1. amorphous Ge11Se89: r²SCAN+rVV10 (remark: a learned potential made the glass) phonon contribution to the entropy at 300 K 5.20 k_B per atom, phonon zero-point energy 25.8 meV atom⁻¹
2. amorphous Si90Mg10 oxynitride with 16% N: r²SCAN+rVV10 (remark: a learned potential made the glass) phonon contribution to the entropy at 300 K 1.59 k_B per atom, phonon zero-point energy 104 meV atom⁻¹
3. a-Si–Al–O (19.2 at.% Si, 17 at.% Al and 63.8 at.% O): r²SCAN+rVV10 (remark: a learned potential made the glass) phonon contribution to the entropy at 300 K 1.67 k_B per atom, phonon zero-point energy 98.5 meV atom⁻¹
4. a-Fe88P12: DFT-r2SCAN (remark: a learned potential made the glass; some cells are partly ordered) phonon contribution to the entropy at 300 K 3.46 k_B per atom, phonon zero-point energy 38.4 meV atom⁻¹